Within r2SCAN meta-GGA, cobalt-iron-tantalum-boron metallic glass (67 at.% Co, 11 at.% Fe, 10 at.% Ta and 12 at.% B) (remark: a learned potential made the glass; some cells are partly ordered; this method failed its lab check) is found to have a vibrational thermal conductivity at 300 K of 0.74 W/(m K).